| Formula | Functional | Remark | Vibrational entropy at 300 K [k_B per atom] | Zero-point energy [meV/atom] |
|---|---|---|---|---|
| Ni0.54Ti0.27Mo0.19 amorphous alloy | r2SCAN | a learned potential made the glass | 3.74 | 34.6 |
| a-Si0.56Ge0.25Zn0.12Ti0.07O1.88 | r2SCAN+rVV10 | a learned potential made the glass | 2.03 | 92.0 |